Q: What does PBEsol give for NaLiGe2Ta2O10 [C2]?
A: The cell volume V is 399.1 Å³ and the number of formula units Z is 2.

Q: What does r2SCAN+D4 give for Cu3Ba2O4Cl2 [I4/mmm]?
A: The cell volume V (Z = 2) is 420.6 Å³ and the volume per atom is 19.12 Å³.